Computed values

We ran DFT-HSE06 on orthorhombic Cu₂BeGeS₄ (space group Aem2, #39) and found that its formation energy from the elements is -0.61 eV atom⁻¹.

When trigonal MgBaS₂O₈ (space group P-3m1, #164) is calculated with PBEsol+D3(BJ) (remark: doubtful: it includes the strain energy of another functional's geometry), the formation energy from the elements is -2.24 eV atom⁻¹.

When tetragonal Al₄Zn₃Ba₂Ge (space group P-4m2, #115) is calculated with DFT-r2SCAN, the formation energy from the elements is -0.30 eV atom⁻¹.

In experiments on TlS (I4/mcm), the formation enthalpy is -52.72 kJ/mol (298 K). When tetragonal thallium monosulfide (space group I4/mcm, #140) is calculated with DFT-PBE, the formation energy from the elements is -0.21 eV atom⁻¹.

Experiment gives Li2SeO3 (phase not stated) a formation enthalpy of -1031.8 kJ/mol (298 K, solution calorimetry). When triclinic Li₂SeO₃ (space group P-1, #2) is calculated with r2SCAN+rVV10, the formation energy from the elements is -1.73 eV atom⁻¹.

We ran DFT-r2SCAN on orthorhombic Ga₉Ca₃Ge₂ (space group Immm, #71) and found that its formation energy from the elements is -0.34 eV atom⁻¹.

When orthorhombic Li₂CsBS₃ (space group Pnma, #62) is calculated with HSE06+D3, the formation energy from the elements is -1.25 eV atom⁻¹.

When zircon-type terbium(III) arsenate is calculated with DFT-r2SCAN, the formation energy from the elements is -2.64 eV atom⁻¹.

When NdSc7Hf8N16 (space group R-3m) is calculated with DFT-r2SCAN, the formation energy from the elements is -2.04 eV atom⁻¹.

When cubic Ni₃BiLi₂O₈ (space group P4₃32, #212) is calculated with r2SCAN+U, the formation energy from the elements is -1.27 eV atom⁻¹.

We ran MACE-MPA-0 (machine-learned potential) on CsLiCd3O4 (space group Cm) and found that its formation energy from the elements is -1.31 eV atom⁻¹.

When hexagonal Ru₁₆B₁₆H (space group P-6m2, #187) (non-spin-polarized) is calculated with DFT-r2SCAN, the formation energy from the elements is -0.15 eV atom⁻¹.